Simulation summary

## tetragonal Ga₂TeS₂ (#109), Te on the S site (Te_S)
r²SCAN+rVV10 with HSE06 band edges results
transition level (0/2-) below Ec: 0.33 eV

## zinc oxide ZnO, substitutional Ga on the Zn site (Ga_Zn)
hybrid DFT (HSE06) results
remark: further charges may be stable
donor ionization energy (+/0): 0.03 eV
observed: ZnO (P63mc): defect level below the conduction band = 55 meV, or 0.055 eV (for Ga, donor)

## Mg6TiO8 (Fm-3m), Mg vacancy
hybrid DFT (HSE06) results
double donor level (2+/+) below Ec: 5.16 eV
transition level (+/-) above Ev: 1.01 eV
transition level (+/-) below Ec: 4.46 eV
double acceptor level (-/2-) above Ev: 1.20 eV
double acceptor level (-/2-) below Ec: 4.27 eV

## CaSeO4 (I41/a), Co on Ca's site
r²SCAN with HSE06 band edges results
remark: further charges may be stable
transition level (3+/+) below Ec: 5.57 eV
donor level (+/0) above Ev: 1.17 eV
donor ionization energy (+/0): 4.61 eV
transition level (0/2-) above Ev: 4.21 eV
transition level (0/2-) below Ec: 1.57 eV

## weberite-type Ca₂Sb₂O₇, substitutional N on the O site (N_O), atomic position 4e: 0, 0.25, 0.85
r²SCAN with HSE06 band edges results
triple donor level (3+/2+) below Ec: 3.27 eV
acceptor ionization energy (0/-): 1.78 eV
acceptor level (0/-) below Ec: 2.00 eV

## beta-SrHfS₃, vacancy on the S sublattice (V_S), 4c site (0.48, 0.25, 0.59)
hybrid DFT (HSE06) results
remark: further charges may be stable
double donor level (2+/+) below Ec: 0.02 eV
donor level (+/0) above Ev: 2.32 eV
donor ionization energy (+/0): 0.00 eV